We ran DFT-r2SCAN on K<sub>5</sub>RbAu<sub>4</sub>BrCl [Imm2] and found that its mean nearest-neighbour (NN) distance of potassium for a coordination number of 8 is 3.409 Å.